Calculated properties

r²SCAN gives Cu₂As₂O₇ in C2/c, no. 15 a hole effective mass mh* at 16° from [100] of 2.1 m0 and a m* of holes at 16° from the normal to (001) of 12 m0. phonons at Γ and the response to a field (r²SCAN+rVV10) gives Ba₂AuP in Fm3̄m, no. 225 (temperature: 600, bands: hse06, carriers: holes, doping: 19) an AMSET input static dielectric constant ε0 of 31.5 and a polar phonon effective energy ħω_eff of 26 meV. r²SCAN predicts that LaAlSi in P6̄m2, no. 187 has a wavelength at the reflectance minimum of 520 nm and a reflectance at the dip minimum of 39 %. r²SCAN gives Sc₆FeIn₂ in P6̄2m, no. 189 a magnetization M of 0.12 μ_B/atom.